Simulation summary

## CsSmSiS4 (P212121)
r2SCAN+rVV10 results
remark: 4f moments left out
net magnetic moment: 0.00 μB/formula unit

## CrCu₂ (I4/mmm)
BLYP results
net magnetic moment: 0.00 μB/formula unit

## scheelite-type LaAsO₄
r2SCAN+rVV10 results
net magnetic moment: 0.00 μB/formula unit

## G-phase Mg₆Ni₁₆Si₇
DFT-r2SCAN results
net magnetic moment: 0.00 μB/formula unit

## La4CuAl3O12 (P21/c)
DFT-r2SCAN results
net magnetic moment: 0.00 μB/formula unit

## Hf₅IrBi₂ (I4/mcm)
DFT-r2SCAN results
net magnetic moment: 0.00 μB/formula unit

## Mn₂GaSi (Pmn2₁)
DFT-PBE results
remark: doubtful; another spin order may be lower
net magnetic moment: 4.23 μB/formula unit

## La₃MoO₆ (C2)
DFT-r2SCAN results
net magnetic moment: 0.00 μB/formula unit

## KTh₂Te₆ (Amm2)
r2SCAN+rVV10 results
net magnetic moment: 0.00 μB/formula unit

## Ti₂TaCrN₃ (C2/m)
DFT-HSE06 results
remark: another spin order may be lower
net magnetic moment: 0.97 μB/formula unit

## CuGaSe2 (P-4m2)
DFT-HSE06 results
net magnetic moment: 0.00 μB/formula unit

## Pd₃Cd (I4/mmm)
DFT-r2SCAN results
net magnetic moment: 0.00 μB/formula unit

## Be2GeSiAs4 (P2221)
r2SCAN+rVV10 results
net magnetic moment: 0.00 μB/formula unit

## KCrTe (P4/nmm)
r2SCAN+rVV10 results
net magnetic moment: 0.00 μB/formula unit

## CaLaNi3 (Aem2)
DFT-r2SCAN results
net magnetic moment: 0.00 μB/formula unit

## Ba₅Zr₂P₃ (P3m1)
DFT-r2SCAN results
remark: the magnetic order is undecided
net magnetic moment: 2.16 μB/formula unit

## Heusler ScPd₂Al (Fm3̄m)
DFT-r2SCAN results
net magnetic moment: 0.00 μB/formula unit

## CeThO₄ (I4₁/amd)
DFT-r2SCAN results
net magnetic moment: 0.00 μB/formula unit

## NbAg (P4/nmm)
DFT-r2SCAN results
net magnetic moment: 0.00 μB/formula unit

## Cr2SiO4 (Fddd)
DFT-r2SCAN results
net magnetic moment: 0.00 μB/formula unit

## Na₄Sn₂Si₃O₁₂ (R3̄c)
DFT-r2SCAN results
net magnetic moment: 0.00 μB/formula unit

## Ag₃Au₅S₄ (R3̄m)
DFT-r2SCAN results
net magnetic moment: 0.00 μB/formula unit

## BaRhCd (C2/m)
DFT-r2SCAN results
net magnetic moment: 0.00 μB/formula unit

## Ti6SnO (P63/m)
DFT-r2SCAN results
remark: the magnetic order is undecided
net magnetic moment: 0.71 μB/formula unit